| compound | space group | case | theory | strain component in the direction normal to (0001) [%] |
|---|---|---|---|---|
| Lu3PBi2 | P-3m1 | -2.25% biaxial strain in the (0001) plane | r2SCAN | 1.926 |
| AgSbSn | P3m1, #156 | biaxially strained by +0.5% in the (0001) plane | r2SCAN | -0.746 |